CdO (Pm-3n, cubic)
functional: MACE-MPA-0+D3(BJ) (machine-learned potential)
unit cell volume (Z = 6): 246.8 Å³

Al2TeS (Fmmm)
functional: DFT-PBEsol
unit-cell volume: 754.3 Å³
number of formula units Z: 8

Ag₂ZnGeSe₃Te (Amm2, orthorhombic)
functional: DFT (r2SCAN)
volume of the conventional unit cell: 843.4 Å³
number of formula units Z: 4

Ge₆Se₅Te (C2/m, monoclinic)
functional: BEEF-vdW
unit cell volume (Z = 2): 606.1 Å³

LiMo₄S₈ (P-6m2, hexagonal)
functional: DFT (r2SCAN)
volume of the unit cell (Z = 1): 250.1 Å³
volume per atom: 19.24 Å³

Zn2CdPb (F-43m)
functional: LAK
unit cell volume: 386.8 Å³
number of atoms in the cell: 16

Pt₃Ga₃Si₄ (Im-3m, cubic)
functional: DFT (r2SCAN)
volume of the unit cell (Z = 4): 634.4 Å³

PtNiCu₂ (C2/m, monoclinic)
functional: DFT-PBEsol
volume of the unit cell: 96.90 Å³
number of atoms in the cell: 8

ZnIn₂GeN₄ (I-42m, tetragonal)
functional: vdW-DF2
volume of the unit cell (16 atoms): 236.0 Å³

NaAuHfF₆ (P-6, hexagonal)
functional: DFT (r2SCAN)
volume of the conventional unit cell (Z = 1): 108.4 Å³

CsCaUBr6 (P-31c)
functional: r²SCAN+U
volume of the unit cell: 790.9 Å³
number of atoms in the cell: 18

SnPbSe₂ (P6₃mc, hexagonal)
functional: rVV10
remark: doubtful: it relaxed to a cell whose proportions differ from the given one's by over 8%
unit cell volume (8 atoms): 277.1 Å³
volume per atom: 34.63 Å³

In₄GaPAs₄ (I4mm, tetragonal)
functional: SevenNet-l3i5 (machine-learned potential)
unit cell volume: 458.9 Å³
number of formula units Z: 2
volume per atom: 22.94 Å³

Mg₆NiPtPd₄ (I4/mmm, tetragonal)
functional: MACE-MPA-0 (machine-learned potential)
remark: doubtful: it relaxed to a cell whose proportions differ from the given one's by over 8%
volume of the unit cell (24 atoms): 377.6 Å³

Hf2Zr3TiN6 (Cm)
functional: DFT-PBEsol
unit cell volume: 270.8 Å³
number of atoms in the cell: 24

SrAl₄O₇ (C2/c, monoclinic)
functional: DFT (r2SCAN)
volume of the conventional unit cell: 628.3 Å³
number of formula units Z: 4

perovskite KMgF₃
functional: TPSS
unit-cell volume (5 atoms): 65.03 Å³

Heusler YAu₂In (Fm-3m, cubic)
functional: PET-OMAD-S (machine-learned potential)
unit cell volume: 325.8 Å³
number of atoms in the cell: 16

Ba₃Yb₂O₅Br (P4/mmm, tetragonal)
functional: r²SCAN+rVV10
volume of the unit cell (11 atoms): 226.9 Å³
volume per atom: 20.63 Å³

BeCd₃S₂Se₂ (R3m, rhombohedral)
functional: HISS
volume of the conventional unit cell (hexagonal axes): 464.9 Å³
number of atoms in the cell: 24

PtGeS (Pca21)
functional: r²SCAN+rVV10
unit cell volume (12 atoms): 203.3 Å³
volume per atom: 16.94 Å³

AgPuMo2O8 (I-4)
functional: DFT (r2SCAN)
unit cell volume (Z = 2): 321.6 Å³
volume per atom: 13.40 Å³

Ba₄SrAu₂O₈ (I4/mmm, tetragonal)
functional: r²SCAN+D4
conventional cell volume: 506.9 Å³
number of formula units Z: 2

Cd₄SSe₂Te (R3m, rhombohedral)
functional: DFT-PBEsol
unit cell volume (hexagonal axes): 687.4 Å³
number of formula units Z: 3

BiHgO₂Cl (P2₁/m, monoclinic)
functional: r²SCAN+rVV10
conventional cell volume (Z = 2): 192.1 Å³

La₃Pt₈Zn (R3m, rhombohedral)
functional: DFT (r2SCAN)
conventional cell volume (hexagonal axes): 698.0 Å³
number of formula units Z: 3
volume per atom: 19.39 Å³

Pt2S3Se (P2/m)
functional: rVV10
cell volume V: 240.5 Å³
number of formula units Z: 2

K2RuCl6 (I4/mmm)
functional: r²SCAN+rVV10
conventional cell volume: 448.2 Å³
number of formula units Z: 2

Be2ZnAs2 (P-4m2)
functional: DFT (r2SCAN)
cell volume V: 83.55 Å³
number of atoms in the cell: 5

NaCa₂AgBr₆ (R3, rhombohedral)
functional: PET-OMat-S (machine-learned potential)
unit cell volume (hexagonal axes): 941.3 Å³
number of formula units Z: 3

Heusler MgPd₂In
functional: DFT-PBEsol
cell volume (16 atoms): 261.4 Å³

HgAu₂SiTe₄ (I222, orthorhombic)
functional: r²SCAN+rVV10
unit-cell volume (Z = 2): 473.9 Å³
volume per atom: 29.62 Å³